Calculated properties

Calculations on Sr2PdZrO6 (space group P21/c, monoclinic) with DFT (r2SCAN) yield a mean electron mass of 0.49 electron masses. With DFT (r2SCAN), we obtain for LiCuThS3 (space group Cmcm, orthorhombic) a mean electron mass of 1.40 electron masses.